First-principles data

| Compound | Space group | Method | Average polar optical phonon (POP) energy [meV] | Mean phonon energy [meV] |
|---|---|---|---|---|
| Pb$_7$SnTe$_8$ (lead tin telluride) | Fm$\bar{3}$m | r2SCAN | 14 | 9 |